DFT results

With r2SCAN + spin-orbit coupling, we obtain for Ta7Cu3O19 (P63/m, no. 176) (remark: The undoped crystal's own electrons and holes change the coefficient by 10 μV/K or more up to 10¹⁸ per cm³ at 900 K, and the second set's often at heavier doping and lower temperature too. Those values hang on the gap, and on giving electrons and holes the same relaxation time. r2SCAN usually makes a gap too narrow. In the DFT code and without spin-orbit coupling, HSE06 gives these bands a gap of 2.45 eV) a undoped conductivity over relaxation time (900 K) of 0.0033 ×10¹⁸ per Ω m s.
Calculations on ZnSr2SbP (P21/m, no. 11) with r2SCAN + spin-orbit coupling (remark: The undoped crystal's own electrons and holes change the coefficient by 10 μV/K or more up to 10¹⁸ per cm³ at 900 K, and the second set's often at heavier doping and lower temperature too. Those values hang on the gap, and on giving electrons and holes the same relaxation time. r2SCAN usually makes a gap too narrow. HSE06 gives these bands a gap of 0.97 eV) yield a undoped conductivity over relaxation time (600 K) of 0.011 ×10¹⁸ per Ω m s and a undoped conductivity over relaxation time (900 K) of 0.17 ×10¹⁸ per Ω m s.
Calculations on SnZrS3 (Pnma, no. 62) with HSE06 + spin-orbit coupling yield a undoped conductivity over relaxation time (a, 900 K) of 0.00046 ×10¹⁸ per Ω m s, a undoped conductivity over relaxation time (b, 900 K) of 0.0017 ×10¹⁸ per Ω m s and a undoped conductivity over relaxation time (c, 900 K) of 0.00031 ×10¹⁸ per Ω m s.
With HSE06 + spin-orbit coupling, we obtain for BiTeS (C2/m, no. 12) a undoped conductivity over relaxation time (300 K) of 6.3 ×10¹⁸ per Ω m s, a undoped conductivity over relaxation time (600 K) of 11 ×10¹⁸ per Ω m s and a undoped conductivity over relaxation time (900 K) of 17 ×10¹⁸ per Ω m s.